DFT results

crystal  method  elastic constant C33 [GPa]  elastic constant C44 [GPa]  Poisson's ratio νH in the Hill approximation  aggregate compressional wave velocity VP [km/s]  transverse sound velocity vt of the polycrystalline aggregate [km/s]  Debye temperature (elastic) [K]
hexagonal perovskite CsMgCl₃  PBEsol  54.99  2.56  0.312  2.846  1.487  164.0